Computed values

| Formula | Symmetry | Theory | Result | experimental value |
|---|---|---|---|---|
| wurtzite zinc telluride | P6₃mc, hexagonal | LDA | arithmetic mean of the Voigt and Reuss shear moduli 25.52 GPa; Hill-averaged Young's modulus 66.53 GPa; C11 93.13 GPa; C12 42.47 GPa; C13 31.62 GPa | ZnTe (F-43m): shear modulus 23.5 GPa, Young's modulus 61.3 GPa (bulk sample, nanoindentation) |
| TiNbMo₂ | P2/m, monoclinic | PET-OMAD-S (machine-learned potential) | arithmetic mean of the Voigt and Reuss shear moduli 49.15 GPa; Hill-averaged Young's modulus 135.5 GPa; Poisson's ratio (Voigt–Reuss–Hill average) 0.378; polycrystalline longitudinal elastic wave velocity vl 5.361 km s⁻¹; polycrystalline transverse sound velocity 2.374 km s⁻¹; Debye temperature from elastic constants 317.7 K | - |
| aurostibite (gold diantimonide) | - | PET-OMAD-S (machine-learned potential) | arithmetic mean of the Voigt and Reuss shear moduli 24.18 GPa; Hill-averaged Young's modulus 66.03 GPa; C11 120.8 GPa; C12 61.99 GPa; C44 21.22 GPa; Poisson's ratio (Voigt–Reuss–Hill average) 0.365 | - |
| Mo₂AsB | P-6m2, hexagonal | PET-OMAD-S (machine-learned potential) | arithmetic mean of the Voigt and Reuss shear moduli 139.2 GPa; Hill-averaged Young's modulus 345.6 GPa; C11 336.9 GPa; C12 121.6 GPa; C13 159.0 GPa; C33 494.5 GPa | - |
| chalcopyrite silver aluminum sulfide | - | PET-OMAD-S (machine-learned potential) | arithmetic mean of the Voigt and Reuss shear moduli 18.53 GPa; Hill-averaged Young's modulus 51.17 GPa; C11 90.09 GPa; C12 65.94 GPa; C13 61.65 GPa; C33 84.57 GPa | - |
| ordered Sc₀.₅In₀.₅N | P4/nmm, tetragonal | SevenNet-0 (machine-learned potential) | arithmetic mean of the Voigt and Reuss shear moduli 91.49 GPa; Hill-averaged Young's modulus 234.8 GPa; C11 323.9 GPa; C12 101.0 GPa; C13 131.1 GPa; C33 253.7 GPa | - |
| TiPdSi₂ | P2₁/m, monoclinic | PET-OMat-S (machine-learned potential) | arithmetic mean of the Voigt and Reuss shear moduli 41.39 GPa; Hill-averaged Young's modulus 112.9 GPa | - |
| ZrPd₂ | I4/mmm, tetragonal | PET-OMAD-S (machine-learned potential) | arithmetic mean of the Voigt and Reuss shear moduli 41.77 GPa; Hill-averaged Young's modulus 114.9 GPa; C11 176.7 GPa; C12 158.2 GPa; C13 115.4 GPa; C33 248.7 GPa | - |